{"compound": "YNiNS", "space_group": "R-3m", "method": "rVV10", "volume of the unit cell (hexagonal axes, 24 atoms) [Å³]": 408.4}
{"compound": "orthorhombic silver bismuth selenide", "space_group": "Fdd2", "method": "r2SCAN+D4", "volume of the unit cell (32 atoms) [Å³]": 799.0}